Computed values

- tetragonal TiZnCu2S4 (space group I-4), temperature: 300, doping: 20: r2SCAN complexity factor with 10²⁰ electrons per cm³ at 300 K 1.0, ratio of the best axis's peak power factor with electrons at 300 K to the worst axis's at that doping 2.2, complexity factor with 10²⁰ holes per cm³ at 300 K 3.9, ratio of the best axis's peak power factor with holes at 300 K to the worst axis's at that doping 1.1